DFT results

Task: estimate the r2SCAN+U and HSE06 result for orthorhombic sodium manganese oxide Na₄Mn₂O₅ (Fddd).
Answer: static dielectric constant κ 7.8